DFT results

When V₃Rb₃O₈ (P3̄m1, trigonal) is calculated with hybrid DFT (HSE06), the max abs(m) in V atomic spheres is 1.53 Bohr magnetons. When Pt₃YSb (I4mm, tetragonal) is calculated with DFT (r2SCAN), the yttrium electric field gradient (Vzz) is 9.08 ×10²¹ V/m², the asymmetry parameter of the electric field gradient at Y is 0.00, the antimony electric field gradient (Vzz) is -12.5 ×10²¹ V/m², the asymmetry parameter of the electric field gradient at Sb is 0.00, the size of the Sb NMR quadrupolar coupling CQ is 164 MHz and the highest nuclear quadrupole resonance frequency of antimony is 49.2 MHz. We ran PET-MAD-S 1.6 (machine-learned potential) on TiMoCSi (R3m, rhombohedral) and found that its Hill-averaged shear modulus GH is 99.75 GPa, its E_Hill is 252.5 GPa, its elastic modulus C11 is 279.7 GPa, its elastic modulus C12 is 100.1 GPa, its elastic modulus C13 is 131.2 GPa and its elastic modulus C33 is 351.4 GPa. When ScGe2 (Cmcm) is calculated with DFT (r2SCAN), the optical reflectivity R at 450 nm is 52 %, the optical reflectivity R at 550 nm is 51 %, the optical reflectivity R at 633 nm is 58 % and the optical reflectivity R at 650 nm is 59 %.